Simulation summary

compound, space group, theory, result
AgCuSr₂, "P4/mmm, no. 123", HISS, elastic constant C13 14.50 GPa; elastic constant C33 44.07 GPa; elastic constant C44 12.24 GPa; Poisson's ratio (Hill average) 0.266; longitudinal speed of sound in a polycrystal 2.998 km/s; transverse speed of sound in a polycrystal 1.693 km/s
AlVB, "Cmcm, no. 63", r2SCAN meta-GGA, field gradient Vzz (V) -1.73 ×10²¹ V/m²; field gradient's asymmetry (V) 0.10; quadrupole coupling size (V) 2.17 MHz; highest NQR line (V) 0.465 MHz; field gradient Vzz (Al) -0.95 ×10²¹ V/m²; field gradient's asymmetry (Al) 0.05
LuLi₂NaF₆, "R3, no. 146", r2SCAN meta-GGA, strain at the best match to GaN(0001) that keeps its symmetry 2.7 %; smallest cell that fits GaN(0001) within 2% 176 Å²; strain at the best simple match to GaN(0001) that keeps its symmetry 2.7 %; strain at the best simple match to GaN(0001) 2.7 %
ZrBi₃K₃S₈, "R-3m, no. 166", r²SCAN+rVV10, field gradient Vzz (K) -1.75 ×10²¹ V/m²; field gradient's asymmetry (K) 0.07; quadrupole coupling size (K) 2.55 MHz; highest NQR line (K) 1.28 MHz; field gradient Vzz (Bi) -4.29 ×10²¹ V/m²; field gradient's asymmetry (Bi) 0.54